First-principles data

With r2SCAN, from the optical spectrum, we obtain for Y3GeSi5 in P-62m, No. 189 a plasma energy of the free electrons of 6.41 eV.
With r2SCAN+rVV10, from the optical spectrum, we obtain for Cu3Se4 in Amm2, No. 38 a plasma energy of the free electrons of 2.60 eV.
With PBEsol, from the optical spectrum, we obtain for NaCd2 in P6/mmm (wavelength: 633, thickness: 10) a plasma energy of the free electrons of 7.03 eV.
Calculations on KBaCu2Te4 in I4mm with r2SCAN+rVV10, from the optical spectrum yield a plasma energy of the free electrons of 4.73 eV.
In the lab, CrO2 (rutile, P42/mnm) shows a plasma energy of 2 eV (film, approximate, decoupled (unscreened) plasma energy, optical reflectivity). Calculations on rutile chromium dioxide in P42/mnm, No. 136 with r2SCAN, from the optical spectrum yield a plasma energy of the free electrons of 2.09 eV.
With r2SCAN+rVV10, from the optical spectrum, we obtain for Mn5C2 in C2/c, No. 15 a plasma energy of the free electrons of 2.05 eV.
Calculations on CaTaB4 in Pbam, No. 55 with r2SCAN, from the optical spectrum yield a plasma energy of the free electrons of 2.89 eV.
With r2SCAN+rVV10, from the optical spectrum, we obtain for CaY3Se4 in Cmmm a plasma energy of the free electrons of 4.99 eV.
With r2SCAN, from the optical spectrum, we obtain for Cu7Zn9 in Pm-3m (wavelength: 633, thickness: 10) a plasma energy of the free electrons of 9.43 eV.
With r2SCAN+rVV10, from the optical spectrum, we obtain for Nd3MnBi5 in P63/mcm a plasma energy of the free electrons of 3.34 eV.
With r2SCAN, from the optical spectrum, we obtain for Ti6In2O in C2/m, No. 12 a plasma energy of the free electrons of 1.73 eV.
With r2SCAN, from the optical spectrum, we obtain for La5Bi2O6 in I4/mmm a plasma energy of the free electrons of 3.73 eV.